Calculated properties

tetragonal Cl2 Cs1 F1 (P4/mmm)
functional: r2SCAN+rVV10
principal component of the electric field gradient at the cesium site: 11.7 ×10²¹ V/m²
η of the EFG at Cs: 0.00
magnitude of CQ(Cs): 0.970 MHz
position of the highest-frequency peak in the cesium NQR spectrum: 0.208 MHz
principal component of the electric field gradient at the chlorine site: 50.6 ×10²¹ V/m²
η of the EFG at Cl: 0.00

cubic Al1 Co4 Ti1 (F-43m)
functional: PBEsol+DMFT
largest persistent d-electron local moment in the paramagnet: 0.336 Bohr magnetons
maximum equal-time d-shell moment: 1.623 Bohr magnetons
effective mass enhancement: 1.578

MgWNi14 (P4/mmm)
functional: DFT (r2SCAN)
magnetic moment per atom: 0.4 μ_B/atom

hexagonal K1 Lu1 O2 (P63/mmc), P = 5 GPa
functional: hybrid DFT (HSE06)
lattice constant a: 3.344 Å
unit-cell edge length c: 12.17 Å
crystal density: 6.933 g cm⁻³
⟨dNN⟩: 2.360 Å
shortest K–neighbor distance in the first coordination shell: 2.709 Å
longest K bond length in the first coordination shell: 2.709 Å

trigonal F6 K1 Na1 Ru1 (P-31c)
functional: DFT (r2SCAN)
principal component of the electric field gradient at the fluorine site: 13.6 ×10²¹ V/m²
η of the EFG at F: 0.36

Cs2Mn3I8 (C2/m)
functional: r2SCAN+U+rVV10
Néel transition temperature: 2.7 K
mean-field ordering temperature: 10 K
ΘCW: 4.4 K
bandwidth of spin-wave excitations: 2.2 meV
max. magnon speed: 0.31 km/s

stannite-type Cu2CdSiTe4, n-type carriers
functional: r2SCAN with spin–orbit coupling
remark: The undoped crystal's own electrons and holes change the coefficient by 10 μV/K or more up to 10¹⁹ per cm³ at 900 K, and the second set's often at heavier doping and lower temperature too. Those values hang on the gap, and on giving electrons and holes the same relaxation time. r2SCAN usually makes a gap too narrow. HSE06 gives these bands a gap of 1.10 eV
peak thermoelectric power factor per relaxation time at room temperature: 5.1 ×10¹⁰ W/(m K² s)
peak thermoelectric power factor per relaxation time at 600 K: 14 ×10¹⁰ W/(m K² s)
peak thermoelectric power factor per relaxation time at 900 K: 24 ×10¹⁰ W/(m K² s)

tetragonal C5H12N8O8 (I-4)
functional: r2SCAN+rVV10
B/G: 1.80
speed of longitudinal sound waves: 4.31 km/s
transverse acoustic velocity: 2.43 km/s
Debye sound velocity vD: 2.71 km/s
Debye characteristic temperature: 398 K
theoretical minimum κL: 1.2 W/m·K

DyCuW2O8 (P-1)
functional: r2SCAN with spin–orbit coupling
remark: The undoped crystal's own electrons and holes change the coefficient by 10 μV/K or more up to 10¹⁸ per cm³ at 900 K, and the second set's often at heavier doping and lower temperature too. Those values hang on the gap, and on giving electrons and holes the same relaxation time. r2SCAN usually makes a gap too narrow. In the DFT code and without spin-orbit coupling, HSE06 gives these bands a gap of 2.37 eV
undoped conductivity σ divided by scattering time τ at 600 K: 3.7e-05 ×10¹⁸ per Ω m s
undoped conductivity σ divided by scattering time τ at 900 K: 0.0037 ×10¹⁸ per Ω m s

Ruddlesden-Popper strontium orthotitanate, n-type carriers
functional: HSE06 with spin–orbit coupling
peak thermoelectric power factor per relaxation time at room temperature: 9.3 ×10¹⁰ W/(m K² s)
peak thermoelectric power factor per relaxation time at 600 K: 18 ×10¹⁰ W/(m K² s)
peak thermoelectric power factor per relaxation time at 900 K: 26 ×10¹⁰ W/(m K² s)

rhombohedral ordered Sr0.5Ca0.5S (R-3m), +3% biaxial strain in (10-10), no Poisson relaxation
functional: DD-RSH-CAM
calculated minimum vertical band gap: 4.842 eV

Bi2NiMnO6 (C2/c)
functional: r2SCAN+U and PBEsol+U
highest longitudinal-optic (LO) polar mode frequency: 639 cm^-1

trigonal Bi1 Cd1 Cl6 In1 (P-31c)
functional: r2SCAN+rVV10
principal component of the electric field gradient at the indium site: -0.138 ×10²¹ V/m²
η of the EFG at In: 0.00
magnitude of CQ(In): 2.57 MHz
position of the highest-frequency peak in the indium NQR spectrum: 0.428 MHz
principal component of the electric field gradient at the chlorine site: -8.78 ×10²¹ V/m²
η of the EFG at Cl: 0.50

SiO2 (P2/c)
functional: r2SCAN shifted to the HSE06 gap
n∞: 1.37
optical dielectric constant: 1.88
refractive index at 589 nm: 1.38
long-wavelength Δn: 0.002
birefringence at 589 nm: 0.002
Abbe number Vd: 86
lab value: SiO2 (amorphous): refractive index 1.458 (fibre core), electronic permittivity 2.15 (high-frequency dielectric constant); SiO2 (quartz, P3121): size of the birefringence 0.009 (approximate value)

tetragonal BaTiO3 (100) covered by L12-ordered CuAu3 (100), lattice match 3
functional: r2SCAN+rVV10
minimum interfacial distance: 2.07 Å
interface dipole (ID): 0.667 eV

tetragonal Ir3 Ni5 (P4/mmm)
functional: DFT (r2SCAN)
real part ε1 of the complex permittivity for 633 nm light: -20
imaginary relative permittivity (2nk) at 633 nm: 29

glassy germanium-tellurium-selenium (28 at.% Ge, 66 at.% Te and 6 at.% Se)
functional: r2SCAN with HSE06's shift
remark: a learned potential made the glass
refractive index at 1550 nm: 4.519

monoclinic Co1 Cr2 Se6 Tl2 (C2/m)
functional: DFT (r2SCAN)
principal component of the electric field gradient at the chromium site: 1.20 ×10²¹ V/m²
η of the EFG at Cr: 0.27
magnitude of CQ(Cr): 4.37 MHz
position of the highest-frequency peak in the chromium NQR spectrum: 2.21 MHz

PdGaAl4 (I41/amd)
functional: DFT (r2SCAN)
density of states at the Fermi energy: 0.22 per eV per atom

orthorhombic Ga3 Zn3 Zr2 (Pmmm)
functional: DFT (r2SCAN)
plasma energy ħω_p: 5.4 eV
⟨v_F²⟩^(1/2): 0.86 ×10⁶ m/s
ħω_ln: 18 meV
Allen–Dynes root-mean-square phonon frequency ω2: 20 meV
λ⟨ω²⟩: 91 meV²
phonon energy at 50% of the integrated e-ph coupling strength λ: 18 meV

tetragonal Al2 Co1 Mn1 (I4/mmm)
functional: DFT (r2SCAN)
mean imaginary dielectric constant ε₂ due to interband transitions at wavelengths of 800 to 2500 nm: 24

Li2SnF6 (P-31m)
functional: RPA@r2SCAN
ΔHf: -2.9 eV/atom

monoclinic Ag1 Mg2 Zn2 (C2/c)
functional: DFT (r2SCAN)
color coordinate L*: 91
CIELAB a*: 0.00
CIE 1976 b* coordinate: -1
CIE 1976 a,b chroma: 1

hexagonal S1 Sb1 Sc2 (P63/mmc)
functional: DFT (r2SCAN)
ΔHf: -1.6 eV/atom

hexagonal Ir1 Si1 Ti1 (P-62m)
functional: PBEsol+DMFT
calculated band gap Eg: 0.0 eV

monoclinic Cu2 Hg1 Se1 Si1 Te3 (Cm), lithium-for-mercury substitution (Li_{Hg})
functional: hybrid DFT (HSE06)
transition level ε(0/-) measured from the VBM: 0.02 eV
transition level ε(0/-) measured down from the CBM: 0.68 eV

Hf4AuInN2 (P-6m2)
functional: DFT (r2SCAN)
per-atom electron population of the occupied In(5p) states: 2.2
band center ε_5p − EF of occupied In states: -3.02 eV
per-atom electron population of the occupied N(2p) states: 4.0
band center ε_2p − EF of occupied N states: -5.77 eV

trigonal In2 Li7 (P-3m1)
functional: DFT (r2SCAN)
average Bader charge of Li: 0.84 e
average Bader charge of In: -2.94 e

BaIn2UBr8 (P2/m)
functional: r2SCAN+U
site-resolved magnetic moment (U): 1.97 Bohr magnetons

wolframite-type gallium tantalate, +3% biaxial strain in (001), no Poisson relaxation
functional: hybrid DFT (HSE06)
calculated minimum vertical band gap: 5.213 eV
mean in-plane stress σ∥ (positive = tensile): 13.13 GPa

Pb2SnCdTe4 (R-3m)
functional: DFT (PBEsol)
mean atomic volume: 31 Å³/atom

orthorhombic Hf5 In1 Rh6 (Immm)
functional: DFT (r2SCAN)
Hf 5d projected DOS at the Fermi level (states/eV per Hf atom): 0.60
Rh 4d projected DOS at the Fermi level (states/eV per Rh atom): 0.47
In 5s projected DOS at the Fermi level (states/eV per In atom): 0.054
In 5p projected DOS at the Fermi level (states/eV per In atom): 0.31